Simulation summary

r²SCAN run on orthorhombic Mn2B finished: phonon entropy at 50 K = 0.9 J/(mol K), phonon entropy at 100 K = 8.1 J/(mol K), phonon entropy at 200 K = 30.9 J/(mol K), phonon entropy at 298 K = 52.2 J/(mol K), phonon entropy at 600 K = 97.8 J/(mol K), phonon entropy at 1000 K = 134.4 J/(mol K) [lab value: Mn2B (tetragonal, I4/mcm): standard entropy 66.4 J/(mol K) (298 K)]
r²SCAN+rVV10, quasi-harmonic to first order, at constant pressure, with the electrons' part, if any run on orthorhombic LaBO3 finished: r2SCAN isobaric heat capacity at room temperature = 85.0 J/(mol K)